First-principles data

According to PET-OMAD-S (machine-learned potential), hexagonal Al3BN4 (space group #187) has a conventional cell volume of 72.18 Å³, a number of atoms in the cell of 8 and a volume per atom of 9.023 Å³. According to r2SCAN, CaLa3Ni4 (space group P3m1) has a unit-cell volume (8 atoms) of 208.2 Å³.